Sr8In2Sn in C2/m
functional: r2SCAN
volume of the unit cell (Z = 2): 903.5 Å³

InGa₅Te₃Se₃ in Cm
functional: PET-OMAD-S+D3(BJ) (machine-learned potential)
cell volume: 620.0 Å³
number of formula units Z: 2

Cu₂HgSnS₂Se₂ in Fmm2
functional: MACE-MPA-0 (machine-learned potential)
volume of the conventional unit cell: 757.7 Å³
number of atoms in the cell: 32

Hf3WC4 in P4/mmm
functional: PBEsol
cell volume V: 92.97 Å³
number of formula units Z: 1